Computed values

When Ti3As2S6 (R-3m) (element: As) is calculated with r²SCAN+rVV10, the main component Vzz of the arsenic EFG tensor is -5.38 10²¹ V/m², the EFG asymmetry parameter η at As is 0.00, the nuclear quadrupole coupling constant (NQCC) of ⁷⁵As is 40.5 MHz and the ⁷⁵As nuclear quadrupole resonance (NQR) frequency is 20.2 MHz.